Calculated properties

crystal, space group, theory, result
Mg3RuPd2Sn3, P-62m, r²SCAN, unscreened Drude plasma frequency ħω_p 3.97 eV; lowest unscreened intraband plasma energy over electric-field directions 3.12 eV; lowest plasmon frequency 15.22 eV; localized surface plasmon resonance quality factor −ε1/ε2 at 633 nm 0.14; solar-weighted absorptance of an optically thick sample 42 %; fraction of daylight transmitted by a 10-nm-thick film 30 %
Sn2Se3, P-3m1, r2SCAN+rVV10, unscreened Drude plasma frequency ħω_p 2.90 eV; lowest unscreened intraband plasma energy over electric-field directions 2.54 eV; lowest plasmon frequency 1.38 eV; energy width of the transparent range above the plasmon 0.47 eV; solar-weighted absorptance of an optically thick sample 58 %; fraction of daylight transmitted by a 10-nm-thick film 42 %
Pd7Ge, Fm-3m, r²SCAN, unscreened Drude plasma frequency ħω_p 3.57 eV; localized surface plasmon resonance quality factor −ε1/ε2 at 633 nm 0.59; solar-weighted absorptance of an optically thick sample 32 %; fraction of daylight transmitted by a 10-nm-thick film 22 %; average interband dielectric loss factor ε″ over the 800–2500 nm band 63
Ca2NiPtZn, Imm2, r²SCAN, unscreened Drude plasma frequency ħω_p 4.83 eV; lowest unscreened intraband plasma energy over electric-field directions 4.06 eV; lowest plasmon frequency 7.55 eV; localized surface plasmon resonance quality factor −ε1/ε2 at 633 nm 0.40; solar-weighted absorptance of an optically thick sample 42 %; fraction of daylight transmitted by a 10-nm-thick film 37 %
TiNbC, R-3m, r²SCAN, unscreened Drude plasma frequency ħω_p 3.45 eV; lowest unscreened intraband plasma energy over electric-field directions 2.89 eV; lowest plasmon frequency 9.40 eV; solar-weighted absorptance of an optically thick sample 46 %; fraction of daylight transmitted by a 10-nm-thick film 26 %; spectral width of the hyperbolic regime 0.00 eV
Sr2MgIn3Sn4, P-4m2, r²SCAN, unscreened Drude plasma frequency ħω_p 4.96 eV; lowest unscreened intraband plasma energy over electric-field directions 1.59 eV; lowest plasmon frequency 11.38 eV; solar-weighted absorptance of an optically thick sample 39 %; fraction of daylight transmitted by a 10-nm-thick film 15 %; spectral width of the hyperbolic regime 0.31 eV
LaNiSn, P-62m, r²SCAN, unscreened Drude plasma frequency ħω_p 1.99 eV; lowest unscreened intraband plasma energy over electric-field directions 1.53 eV; lowest plasmon frequency 13.48 eV; solar-weighted absorptance of an optically thick sample 45 %; fraction of daylight transmitted by a 10-nm-thick film 21 %; spectral width of the hyperbolic regime 0.00 eV
ScCo2Sb, Fm-3m, r²SCAN, unscreened Drude plasma frequency ħω_p 2.80 eV; lowest plasmon frequency 18.00 eV; solar-weighted absorptance of an optically thick sample 53 %; fraction of daylight transmitted by a 10-nm-thick film 14 %; average interband dielectric loss factor ε″ over the 800–2500 nm band 6.2